Simulation summary

At the DFT (r2SCAN) level, Nb2O12Pu5 [No. 12] shows a conventional cell volume of 547.2 Å³ and a number of formula units Z of 2.
At the DFT (PBEsol) level, calcium scandium oxide [No. 63] shows a unit cell volume of 326.2 Å³ and a number of atoms in the cell of 28.
At the r2SCAN+rVV10 level, Ga3S [No. 166] shows a volume of the unit cell (hexagonal axes, 12 atoms) of 216.5 Å³ and a volume per atom of 18.04 Å³.
According to PET-OMAD-S (machine-learned potential), MgCdZn8Se10 [Pm] has a volume of the conventional unit cell of 465.4 Å³ and a number of formula units Z of 1.